First-principles data

With r2SCAN, we obtain for AlAu2CaSi (space group I-4m2) a states at the Fermi level of 0.36 per eV per atom.
Calculations on SeSiTe2Y4 (space group P2/m) with r2SCAN+rVV10 yield a states at the Fermi level of 0.36 per eV per atom.
With r2SCAN+U, we obtain for Ba4Fe3NiO12 (space group R-3m) a states at the Fermi level of 0.13 per eV per atom.
With r2SCAN, we obtain for FeSi4Y2 (space group Amm2) a states at the Fermi level of 0.42 per eV per atom.